| Compound | Symmetry | Case | Theory | Remark | Result | experiment |
|---|---|---|---|---|---|---|
| GaAlTe3 | Cc | - | HSE06+SOC | - | intrinsic σ/τ along the most conductive axis at 600 K 4.5e-05 ×10¹⁸ per Ω m s; intrinsic σ/τ along the most conductive axis at 900 K 0.0046 ×10¹⁸ per Ω m s; undoped σ/τ along the second-best conducting axis at 600 K 2.3e-05 ×10¹⁸ per Ω m s; undoped σ/τ along the second-best conducting axis at 900 K 0.0025 ×10¹⁸ per Ω m s; electrical conductivity divided by relaxation time (undoped, third-best conducting axis, 600 K) 1.9e-05 ×10¹⁸ per Ω m s; electrical conductivity divided by relaxation time (undoped, third-best conducting axis, 900 K) 0.0019 ×10¹⁸ per Ω m s | - |
| Rb2CuBr3 | Pnma, No. 62 | - | r2SCAN+rVV10 | - | calculated energy band gap 2.3 eV | - |
| pyrochlore Y2Hf2O7 | Fd-3m | (110) surface, ending in half a plane of O over half a plane of YHf, half a plane of O and YHfO3 | r²SCAN | - | calculated electronic band gap of the surface 3.64 eV | - |
| MgHf8 | I4/mmm | - | r²SCAN | - | density of states at the Fermi level 0.74 per eV per atom | - |
| Ag3P11 | Cm | (20-1) surface, ending in 2 P over P and Ag, from the bulk band edges | r²SCAN | - | CBM depth below vacuum 4.1 eV | - |
| B-Ta2O5 | C2/c | interstitial Ag | HSE06 | further charges may be stable | zero-phonon energy for electron capture at a centre of charge +2 3.50 eV; Franck–Condon relaxation energy on electron trapping by the +2 charge state 1.33 eV; emission peak energy for radiative electron capture in charge state +2 2.16 eV; 300 K emission peak width (FWHM) for capture of a CBM electron by the +2 charge state 0.72 eV | - |
| Hf3Co6Al2In | Immm | - | HSEsol | - | calculated energy band gap 0.0 eV | - |
| BaCuInS3 | Cmcm, No. 63 | - | r²SCAN | - | electron band mass 0.31 m0 | - |
| Na3BeAlSi2O8 | P2_12_12, No. 18 | - | r²SCAN | - | elastic constant C11 131 GPa; elastic constant C12 58.4 GPa; elastic constant C13 53.2 GPa; elastic constant C22 130 GPa; elastic constant C23 52.8 GPa; elastic constant C33 130 GPa | - |
| FeTi2Ga2 | P4/mbm, No. 127 | -1.5% biaxial strain in the (001) plane | PBEsol | - | total magnetic moment per atom 0.2 μ_B/atom | - |
| Ni2Pt5Cu2 | C2/m, No. 12 | - | r²SCAN | - | Ni-site Vzz -0.82 ×10²¹ V/m²; magnitude of the Ni quadrupole coupling constant 3.20 MHz; highest Ni NQR frequency 1.62 MHz; Cu-site Vzz 1.09 ×10²¹ V/m²; asymmetry parameter of the electric field gradient at Cu 0.45 | - |
| Mg2NiAuN | P4/mmm, No. 123 | - | r²SCAN | - | magnitude of the Ni quadrupole coupling constant 4.75 MHz; highest Ni NQR frequency 2.37 MHz; N-site Vzz 0.01 ×10²¹ V/m² | - |
| La4SnSe3 (100) | I4/mmm, No. 139 | 12.3 Å film | r²SCAN | - | mean distance to the closest neighbouring atom 3.036 Å; geometric slab thickness excluding atomic radii 9.856 Å; smallest interatomic separation 2.939 Å | - |
| MgAg(100) [Pm-3m]/YSb(100) [Fm-3m] stack | - | - | r2SCAN+rVV10 | - | interfacial work of separation 1.28 J/m²; shortest nearest-neighbor distance across the interface 2.76 Å; work function of MgAg minus that of YSb 0.135 eV | - |
| ordered ZnS0.25Te0.75 (100) | I-42m, No. 121 | 14.7 Å film | HSE06 | - | calculated energy band gap 1.6 eV | - |
| TbCl2F | C2/c, No. 15 | at 300 K | r²SCAN | - | κph 2.4 W/mK; kL (no isotope scattering) 2.4 W/mK; lattice thermal conductivity at a grain size of 100 nm 2.0 W/mK; thermal diffusivity α (lattice only) 1.3 mm²/s; CV per unit volume 1.84 MJ/(m³ K); anharmonic phonon line width in % of frequency (heat-capacity-weighted average) 2.9 | - |
| La2Cu2O5 | Pbam, No. 55 | Cu-site Pb, 1 in 8 | HSE06 | - | density of states within about 0.4 eV of the Fermi energy 0.161 states/eV per atom | - |
| ordered CdS0.2Se0.2Te0.6 | R3m, No. 160 | - | PET-OMat-S (machine-learned potential) | - | atomic volume 33 A^3/atom | - |
| MnNiRuSi | F-43m | - | r²SCAN | - | ωp 4.72 eV; Fermi-surface rms average of vF 5.92 ×10⁵ m/s; interconnect figure of merit ρλ 15.0 ×10⁻¹⁶ Ω m²; transport spin polarization Pt 96 % | - |
| Co2Fe | C2/c | +2.4% uniaxial strain along [010] | PBEsol | - | total magnetic moment per atom 1.9 μ_B/atom | - |
| Fe8N | I4/mmm, No. 139 | - | r2SCAN+SOC | - | anisotropy constant K 0.69 MJ/m³; MAE 0.054 meV per magnetic atom; μ₀H_a 0.71 T; magnetic hardness parameter κ 0.38; BH_max limit 971 kJ/m³; spin magnetization μ₀M 2.43 T | magnetic anisotropy constant = 1 MJ/m³ (α'' tetragonal, bulk, approximate), saturation magnetisation = 2.3 T (α'', 4.2 K) |
| Sr3CrTi2O9 (10-10) | P-3m1, No. 164 | terminated by half a layer of O over SrTiO, from the bulk band edges | HSE06 | - | CBM depth below vacuum 5.3 eV | - |
| Cu2CdGeTeS3 | Cm | Al on Ge's site, in the growth that favours it most | r2SCAN with HSE06 band edges | - | formation energy at the VBM for charge state 0 1.16 eV; formation energy at the VBM for charge state -1 1.21 eV | - |
| YScAs | I4/mmm | - | r²SCAN | - | As-site Vzz 1.65 ×10²¹ V/m²; asymmetry parameter of the electric field gradient at As 0.00; magnitude of the As quadrupole coupling constant 12.4 MHz; highest As NQR frequency 6.22 MHz | - |